Simulation summary

| compound | space group | method | result |
|---|---|---|---|
| Mg4LaAg | P4/mmm | r²SCAN | volume of the unit cell (Z = 1) 141.4 Å³; volume per atom 23.56 Å³ |
| Sr₄MgO₅ | I4/mmm, tetragonal | PBEsol+D3(BJ) | volume of the unit cell (20 atoms) 305.1 Å³ |
| Y₃Sc₂ | C2/c, monoclinic | r²SCAN | volume of the unit cell (20 atoms) 602.2 Å³ |
| Ag₂HgSiTe₂Se₂ | C2, monoclinic | HSE06+D3 | volume of the unit cell (Z = 2) 429.6 Å³ |
| NaAg₆Al₆ | Immm, orthorhombic | r²SCAN | volume of the unit cell 454.2 Å³; number of atoms in the cell 26 |
| PbHfO₃ | P2₁/m, monoclinic | r²SCAN | volume of the unit cell 150.2 Å³; number of formula units Z 2 |
| LiTaIrAl | F4̄3m, cubic | PBEsol+D3(BJ)-ATM | volume of the unit cell (Z = 4) 222.3 Å³ |
| CdMnIn₄O₈ | F4̄3m, cubic | r2SCAN+U | volume of the unit cell 760.5 Å³; number of formula units Z 4 |
| MnCoPdNi | Pmm2, orthorhombic | AM05 | volume of the unit cell 48.37 Å³; number of formula units Z 1; volume per atom 12.09 Å³ |
| ScRh₃O₆ | P3̄m1, trigonal | r²SCAN | volume of the unit cell (10 atoms) 129.0 Å³; volume per atom 12.90 Å³ |
| pyrite-type SiO₂ | Pa3̄, cubic | HSE06 | volume of the unit cell (12 atoms) 86.90 Å³ |
| B19 MoIr | Pmma | MACE-MPA-0 (machine-learned potential) | volume of the unit cell (4 atoms) 59.52 Å³ |
| Ti₅C₂N₃ | P6̄m2, hexagonal | HISS | volume of the unit cell (10 atoms) 98.58 Å³ |
| Rb₂CdO₂ | Pbcn, orthorhombic | r²SCAN | volume of the unit cell (20 atoms) 423.6 Å³ |
| YNbO3 | Pbcm | r²SCAN | volume of the unit cell (40 atoms) 505.6 Å³ |
| Zn3Sn2Te5 | C2/m | PET-OMAD-S (machine-learned potential) | volume of the unit cell (Z = 2) 514.9 Å³ |